crystal & symmetry & functional & result \\
\hline
tetragonal Zn6LaSc & P4/mmm & PET-OMAD-S (machine-learned potential) & unit cell volume (8 atoms) 140.4 Å³ \\
trigonal RhIrAgCu & P3m1 & r2SCAN & volume of the conventional unit cell 57.02 Å³; number of formula units Z 1 \\